DFT results

TiTaSi4 [P21/m]
functional: r2SCAN meta-GGA
cell volume V (Z = 2): 174.5 Å³
volume per atom: 14.54 Å³

Bi1 Ca1 Na1 [Pnma]
functional: r²SCAN+rVV10
cell volume V (12 atoms): 360.7 Å³

In [P6₃/mmc]
functional: DFT (PBE)
cell volume (4 atoms): 110.1 Å³

Au1 F8 H2 Rb1 [C2/m]
functional: r²SCAN+rVV10
cell volume V: 342.7 Å³
number of atoms in the cell: 24

Al1 Bi2 Mn1 O6 [P4/mmm]
functional: DFT-LDA
volume of the conventional unit cell: 105.7 Å³
number of formula units Z: 1

wurtzite ZnSe [P63mc]
functional: PBE+D3(BJ)
unit cell volume (4 atoms): 90.29 Å³

SnTe [P63/mmc]
functional: PET-MAD-S 1.6 (machine-learned potential)
unit cell volume (Z = 2): 132.2 Å³

B4 N4 Zn1 [P6̄m2]
functional: r²SCAN+rVV10
unit cell volume: 176.8 Å³
number of formula units Z: 2

Ba1 Co1 Ge2 O6 [Pmmm]
functional: r²SCAN+U
unit-cell volume (Z = 1): 117.4 Å³
volume per atom: 11.74 Å³

Nb1 O6 V2 [P4₂/mnm]
functional: DFT (PBEsol)
unit cell volume: 186.9 Å³
number of atoms in the cell: 18

Cu1 Hg1 Li1 S4 Sn1 [I4̄]
functional: r²SCAN+SOC
conventional cell volume (16 atoms): 351.4 Å³

In1 Mn2 Ta1 [P4/mmm]
functional: DFT (PBEsol)
unit cell volume: 59.29 Å³
number of formula units Z: 1
volume per atom: 14.82 Å³

cubic PbZrO₃
functional: SCAN
conventional cell volume (5 atoms): 71.70 Å³

As1 Cu1 Ge1 Hf1 [P4/nmm]
functional: r²SCAN+rVV10
cell volume: 129.4 Å³
number of formula units Z: 2

Ta5C3N [Cm]
functional: r2SCAN meta-GGA
conventional cell volume (18 atoms): 214.7 Å³

Ta6Ir5Ru3Al2 [I4mm]
functional: DFT (PBEsol)
cell volume (32 atoms): 480.5 Å³
volume per atom: 15.02 Å³

Pd6 Pr1 Zn1 [Fm3̄m]
functional: r2SCAN meta-GGA
unit cell volume (Z = 4): 528.3 Å³

Mo2 Si10 W3 [C2/m]
functional: SevenNet-0 (machine-learned potential)
unit cell volume: 410.4 Å³
number of atoms in the cell: 30

B2 TiAu [Pm-3m]
functional: SevenNet-l3i5 (machine-learned potential)
volume of the conventional unit cell (Z = 1): 35.24 Å³

LiLa2ZnIn2 [P-6m2]
functional: PET-OMat-S (machine-learned potential)
volume of the unit cell (6 atoms): 159.8 Å³

In1 N3 Sc2 [Immm]
functional: DFT-LDA
unit cell volume: 136.7 Å³
number of formula units Z: 2

Hf2 N1 Tl1 [P6₃/mmc]
functional: DFT (PBEsol)
unit cell volume (Z = 2): 133.0 Å³
volume per atom: 16.63 Å³

Al6 La1 Nd1 Th1 [P6mm]
functional: r2SCAN meta-GGA
unit-cell volume: 219.1 Å³
number of formula units Z: 1
volume per atom: 24.34 Å³

Se4 Te2 Ti3 [P3m1]
functional: rVV10
cell volume V: 219.5 Å³
number of formula units Z: 1
volume per atom: 24.38 Å³